r2SCAN gives orthorhombic H5KNaRh in Amm2 a net moment of 0.00 μB per formula unit. r²SCAN+rVV10 predicts that triclinic C14H10Cl4FeO2S7 in P-1 has a net moment of 0.00 μB per formula unit.